Within DFT-r2SCAN, CePd₄Al₈ in I4/mmm is found to have an abs(P(E_F)) of 1 %.
TaNbS₄ in P6̄m2 was studied in r2SCAN+rVV10, where its abs(P(E_F)) equals 59 %.
NpReB₄ in Cmmm was studied in DFT-r2SCAN, where its abs(P(E_F)) equals 0.0 %.